Pb2H2O2ClBr (space group P3m1) | SCAN | onset of strong absorption (10 per μm) 3.837 eV | reflectance at 589 nm 14.92 % | refractive index at 589 nm 2.259 | extinction coefficient at 589 nm 0.000 | refractive index at 193 nm 1.866 | extinction coefficient at 193 nm 1.576
tetragonal Ba4 In2 Se5 Te2 (space group P4/mbm), vacant Ba site, 4g site at (0.15, 0.66, 0) | r2SCAN+rVV10 with HSE06 band edges (remark: further charges may be stable) | emission width at 300 K (electron capture at charge -1) 0.29 eV